DFT results

Ni₂NbZrGe₄ (space group P4mm, No. 99) by DFT-r2SCAN → Zr 4d partial density of states at the Fermi level per eV per Zr atom 0.64, Nb 4d partial density of states at the Fermi level per eV per Nb atom 0.57, Ni 3d partial density of states at the Fermi level per eV per Ni atom 0.41, Ge 4s partial density of states at the Fermi level per eV per Ge atom 0.010, Ge 4p partial density of states at the Fermi level per eV per Ge atom 0.13
NiMnAs₄ (space group P2/m, No. 10) by DFT-r2SCAN → Mn 3d partial density of states at the Fermi level per eV per Mn atom 0.60, Ni 3d partial density of states at the Fermi level per eV per Ni atom 0.42, As 4s partial density of states at the Fermi level per eV per As atom 0.036, As 4p partial density of states at the Fermi level per eV per As atom 0.24
Sn₄Pd₃MnSr₂ (space group P4̄m2, No. 115) by DFT-r2SCAN → Sr 4d partial density of states at the Fermi level per eV per Sr atom 0.40, Mn 3d partial density of states at the Fermi level per eV per Mn atom 0.50, Pd 4d partial density of states at the Fermi level per eV per Pd atom 0.28, Sn 5s partial density of states at the Fermi level per eV per Sn atom 0.059, Sn 5p partial density of states at the Fermi level per eV per Sn atom 0.54
Al₄PdCoY₂ (space group Amm2, No. 38) by DFT-r2SCAN → Y 4d partial density of states at the Fermi level per eV per Y atom 0.84, Co 3d partial density of states at the Fermi level per eV per Co atom 0.92, Pd 4d partial density of states at the Fermi level per eV per Pd atom 0.14, Al 3p partial density of states at the Fermi level per eV per Al atom 0.40
PdNi₃TiHf₂As₄ (space group Pm, No. 6) by DFT-r2SCAN → Hf 5d partial density of states at the Fermi level per eV per Hf atom 0.15, Ti 3d partial density of states at the Fermi level per eV per Ti atom 0.36, Ni 3d partial density of states at the Fermi level per eV per Ni atom 0.14, Pd 4d partial density of states at the Fermi level per eV per Pd atom 0.052, As 4s partial density of states at the Fermi level per eV per As atom 0.004, As 4p partial density of states at the Fermi level per eV per As atom 0.059
Rh₄ZrCa₂As₃ (space group P4̄m2, No. 115) by DFT-r2SCAN → Ca 3d partial density of states at the Fermi level per eV per Ca atom 0.26, Zr 4d partial density of states at the Fermi level per eV per Zr atom 0.76, Rh 4d partial density of states at the Fermi level per eV per Rh atom 0.36, As 4s partial density of states at the Fermi level per eV per As atom 0.028, As 4p partial density of states at the Fermi level per eV per As atom 0.28
CuIrRu (space group P4/nmm, No. 129) by DFT-r2SCAN → Ru 4d partial density of states at the Fermi level per eV per Ru atom 0.91, Ir 5d partial density of states at the Fermi level per eV per Ir atom 0.88, Cu 3d partial density of states at the Fermi level per eV per Cu atom 0.19
CrCuNaSe₃ (space group P2₁/m, No. 11) by DFT-r2SCAN → Cu 3d partial density of states at the Fermi level per eV per Cu atom 0.34, Cr 3d partial density of states at the Fermi level per eV per Cr atom 0.19, Se 4p partial density of states at the Fermi level per eV per Se atom 0.37
Sr2YZn6 (space group P6/mmm) by DFT-r2SCAN → Sr 4d partial density of states at the Fermi level per eV per Sr atom 1.04, Y 4d partial density of states at the Fermi level per eV per Y atom 1.61, Zn 3d partial density of states at the Fermi level per eV per Zn atom 0.008
In₂Pt₄La₃Ge₂ (space group P3̄m1, No. 164) by DFT-r2SCAN → La 5d partial density of states at the Fermi level per eV per La atom 0.42, La 4f partial density of states at the Fermi level per eV per La atom 0.071, Pt 5d partial density of states at the Fermi level per eV per Pt atom 0.20, In 5s partial density of states at the Fermi level per eV per In atom 0.064, In 5p partial density of states at the Fermi level per eV per In atom 0.38, Ge 4s partial density of states at the Fermi level per eV per Ge atom 0.014
Hf₇B₆CN₂ (space group Cmmm, No. 65) by DFT-r2SCAN → Hf 5d partial density of states at the Fermi level per eV per Hf atom 0.44, B 2p partial density of states at the Fermi level per eV per B atom 0.078, C 2p partial density of states at the Fermi level per eV per C atom 0.15, N 2p partial density of states at the Fermi level per eV per N atom 0.11
La₆SbTe₅ (space group C2/m, No. 12) by r2SCAN+rVV10 → La 5d partial density of states at the Fermi level per eV per La atom 0.87, La 4f partial density of states at the Fermi level per eV per La atom 0.20, Sb 5s partial density of states at the Fermi level per eV per Sb atom 0.003, Sb 5p partial density of states at the Fermi level per eV per Sb atom 0.093, Te 5s partial density of states at the Fermi level per eV per Te atom 0.004, Te 5p partial density of states at the Fermi level per eV per Te atom 0.067
SnPt₂Pd₂ (space group C2/m, No. 12) by DFT-r2SCAN → Pd 4d partial density of states at the Fermi level per eV per Pd atom 0.39, Pt 5d partial density of states at the Fermi level per eV per Pt atom 0.61, Sn 5s partial density of states at the Fermi level per eV per Sn atom 0.076, Sn 5p partial density of states at the Fermi level per eV per Sn atom 0.31
CsAg4Mn3Cl12 (space group R32) by r2SCAN+U+rVV10 → Ag 4d partial density of states at the Fermi level per eV per Ag atom 0.39, Mn 3d partial density of states at the Fermi level per eV per Mn atom 0.71, Cl 3p partial density of states at the Fermi level per eV per Cl atom 0.44
Au₂PdLiO₄ (space group C2/m, No. 12) by DFT-r2SCAN → Pd 4d partial density of states at the Fermi level per eV per Pd atom 0.24, Au 5d partial density of states at the Fermi level per eV per Au atom 0.58, O 2p partial density of states at the Fermi level per eV per O atom 0.34
In₃Pt₂MgCa₂ (space group Cm, No. 8) by DFT-r2SCAN → Ca 3d partial density of states at the Fermi level per eV per Ca atom 0.33, Pt 5d partial density of states at the Fermi level per eV per Pt atom 0.19, In 5s partial density of states at the Fermi level per eV per In atom 0.057, In 5p partial density of states at the Fermi level per eV per In atom 0.58